NaRa4Sb3O12 (space group Im-3m) by r2SCAN+SOC -> valence-band Δ<sub>SO</sub> 0.020 eV, valence-band spin splitting Δ<sub>v</sub> 0.00 meV, valence-band spin-splitting constant 0.00 eV Å, CB spin splitting 0.00 meV, spin-splitting coefficient α<sub>CB</sub> 0.00 eV Å
TiCoBi (space group F-43m) by r2SCAN+SOC -> valence-band Δ<sub>SO</sub> 0.15 eV, valence-band spin splitting Δ<sub>v</sub> 0.00 meV, CB spin splitting 29 meV, spin-splitting coefficient α<sub>CB</sub> 0.24 eV Å
RhNaFr<sub>2</sub>F<sub>6</sub> (space group Fm-3m) by r2SCAN+SOC -> valence-band Δ<sub>SO</sub> 0.24 eV, valence-band spin splitting Δ<sub>v</sub> 0.00 meV, valence-band spin-splitting constant 0.00 eV Å, CB spin splitting 0.00 meV, spin-splitting coefficient α<sub>CB</sub> 0.00 eV Å